When HoCuGe (space group P6_3/mmc) is calculated with HSE06, the thermoelectric power of the undoped crystal at room temperature with density-of-states scattering is 14 uV/K, the thermoelectric power of the undoped crystal at 600 K with density-of-states scattering is 23 uV/K and the thermoelectric power of the undoped crystal at 900 K with density-of-states scattering is 29 uV/K.
When Y3WB7 (space group Cmcm) is calculated with HSE06 + SOC, the thermoelectric power of the undoped crystal at room temperature with density-of-states scattering is 5 uV/K, the thermoelectric power of the undoped crystal at 600 K with density-of-states scattering is 2 uV/K and the thermoelectric power of the undoped crystal at 900 K with density-of-states scattering is -6 uV/K.
We ran r2SCAN + SOC on Ag2ZnSiTe4 (space group I-42m) (remark: The undoped crystal's own electrons and holes change the coefficient by 10 μV/K or more up to 10¹⁸ per cm³ at 600 K and up to 10¹⁹ at 900 K, and the second set's often at heavier doping and lower temperature too. Those values, of which some even have their sign reversed, hang on the gap, and on giving electrons and holes the same relaxation time. r2SCAN usually makes a gap too narrow. HSE06 gives these bands a gap of 0.75 eV) and found that its thermoelectric power of the undoped crystal at room temperature with density-of-states scattering is -504 uV/K, its thermoelectric power of the undoped crystal at 600 K with density-of-states scattering is -271 uV/K and its thermoelectric power of the undoped crystal at 900 K with density-of-states scattering is -185 uV/K.
When ordered Mg0.25Hg0.75Te (space group I-42m) is calculated with r2SCAN + SOC (remark: The undoped crystal's own electrons and holes change the coefficient by 10 μV/K or more up to 10¹⁸ per cm³ at 300 K, up to 10¹⁹ at 600 K and up to 10¹⁹ at 900 K, and the second set's often at heavier doping and lower temperature too. Those values, of which some even have their sign reversed, hang on the gap, and on giving electrons and holes the same relaxation time. r2SCAN usually makes a gap too narrow. HSE06 gives these bands a gap of 0.54 eV), the thermoelectric power of the undoped crystal at room temperature with density-of-states scattering is -268 uV/K, the thermoelectric power of the undoped crystal at 600 K with density-of-states scattering is -128 uV/K and the thermoelectric power of the undoped crystal at 900 K with density-of-states scattering is -91 uV/K.
We ran HSE06 + SOC on BiSbTe3 (space group R3m) and found that its thermoelectric power of the undoped crystal at room temperature with density-of-states scattering is 39 uV/K, its thermoelectric power of the undoped crystal at 600 K with density-of-states scattering is -44 uV/K and its thermoelectric power of the undoped crystal at 900 K with density-of-states scattering is -72 uV/K.
We ran r2SCAN + SOC on epsilon-HfH2 (remark: The undoped crystal's own electrons and holes change the coefficient by 10 μV/K or more up to 10²¹ per cm³ at 300 K, up to 10²¹ at 600 K and up to 10²¹ at 900 K, and the second set's often at heavier doping and lower temperature too. Those values, of which some even have their sign reversed, hang on the overlap, and on giving electrons and holes the same relaxation time. r2SCAN can close a real gap. HSE06 gives these bands no gap) and found that its thermoelectric power of the undoped crystal at room temperature with density-of-states scattering is -9 uV/K, its thermoelectric power of the undoped crystal at 600 K with density-of-states scattering is -22 uV/K and its thermoelectric power of the undoped crystal at 900 K with density-of-states scattering is -30 uV/K.